Computed values

formula  space group  system  method  remark  result
Fe-Ru-Co-Al compound FeRu4CoAl6  Amm2, #38  -  HSE06  not the ground state  calculated electronic band gap 0.00 eV
Br3ClCsCu2Tl  P1, #1  -2.4% biaxial strain in the (001) plane  PBEsol  -  strain-induced change in total energy 2.112 meV per atom; average in-plane stress (tensile positive) -0.443 GPa
Ni3PtGe4  Pm  -  r2SCAN  -  number of 4p electrons per germanium atom in filled states 2.8; band center ε_4p − E_F of occupied Ge states -4.29 eV
SrBi2O4 (strontium bismuth oxide)  R-3m, #166  -  r2SCAN+U  -  enthalpy of formation -1.88 eV per atom
NaPd3Ge2  Imma  -  r2SCAN  -  cell volume per atom 17.6 A^3/atom
CaMgAu6  P4/mmm  -  r2SCAN  -  number of 5d electrons per gold atom in filled states 9.8; band center ε_5d − E_F of occupied Au states -4.70 eV
BiFe6O2(PO4)6  Pm  -  r2SCAN+U  -  cell volume per atom 12.4 A^3/atom
B2C2HfSr  P-3m1, #164  (11-20) slab, 4.4 Å film  PBEsol  -  density of states N(E) averaged over approximately E_F ± 0.2 eV 0.489 states/eV per atom
a-C0.43H0.29N0.15Si0.13 (1.940 g/cm3)  -  -  r2SCAN+rVV10  a learned potential made the glass; this method failed its lab check; its conductivities tend to be low  vibrational thermal conductivity at 100 K in the Allen–Feldman model 0.341 W/mK; vibrational thermal conductivity at 150 K in the Allen–Feldman model 0.512 W/mK; vibrational thermal conductivity at 200 K in the Allen–Feldman model 0.644 W/mK; vibrational thermal conductivity at 250 K in the Allen–Feldman model 0.746 W/mK; vibrational thermal conductivity at 400 K in the Allen–Feldman model 0.930 W/mK; vibrational thermal conductivity at 500 K in the Allen–Feldman model 0.997 W/mK
Y-Mg-Fe compound YMg14Fe  Amm2, #38  -  r2SCAN  -  N(E_F) 0.47 per eV per atom
Ni2Si/ZnS(001) interface  -  -  r2SCAN  -  interface energy E_int 1.47 J m⁻²
half-Heusler GeIrTa  -  +2% biaxial strain in the (110) plane, other dimensions held  r2SCAN  without LO-TO splitting  highest-frequency Γ mode without LO–TO splitting 197 cm-1